First-principles data

ZnBa2S3 (space group #62) (temperature: 300, bands: hse06, carriers: holes, doping: 19) was studied in strained cells' stresses (r²SCAN), where its longitudinal modulus, as AMSET was given it equals 83 GPa.
AgHoTe2 (space group P-421m) was studied in strained cells' stresses (PBEsol), where its longitudinal modulus, as AMSET was given it equals 79 GPa.
Within strained cells' stresses (r²SCAN+rVV10), ScLiTe2 (space group #166) (temperature: 600, bands: hse06, carriers: electrons, doping: 19) is found to have a longitudinal modulus, as AMSET was given it of 74 GPa.
BaSrO2 (space group P63/mmc) (temperature: 300, carriers: holes, doping: 19) was studied in DFT-r2SCAN, where its longitudinal modulus, as AMSET was given it equals 139 GPa.